Calculated properties

| formula | symmetry | method | total magnetic moment [μB per formula unit] |
|---|---|---|---|
| MgBeMo3O8 | P3m1 | HSE06 | 0.00 |